First-principles data

* Pb3Mg3(TeO6)(PO4)2 in P321: r2SCAN+rVV10 formation enthalpy -2.23 eV per atom
* Tl₂MoO₄ in Fd-3m: HSE06 calculated minimum direct band gap 2.63 eV